[PW91] L12 AuAg3 (Pm-3m): unit cell volume (4 atoms) = 72.37 Å³, volume per atom = 18.09 Å³
[r2SCAN] cubic titanium orthosilicate (TiSiO4) (No. 216): unit cell volume = 492.5 Å³, number of atoms in the cell = 24, volume per atom = 20.52 Å³
[PBE] hexagonal Ti4ZnGeC2 (No. 187): unit cell volume = 109.3 Å³, number of formula units Z = 1
[PBE+U] orthorhombic SrCo4CrO7 (No. 36): unit cell volume = 640.1 Å³, number of atoms in the cell = 52
[r2SCAN+rVV10] orthorhombic HgNbSe3 (No. 63): unit cell volume (Z = 4) = 448.4 Å³, volume per atom = 22.42 Å³
[r2SCAN+rVV10] orthorhombic RbCu2Br3 (No. 63): unit cell volume (Z = 4) = 650.9 Å³, volume per atom = 27.12 Å³
[r2SCAN+D4] cubic rhodium triantimonide (RhSb3) (No. 204): unit cell volume (32 atoms) = 798.1 Å³
[r2SCAN+rVV10] δ-titanium nitride: unit cell volume = 75.44 Å³, number of formula units Z = 4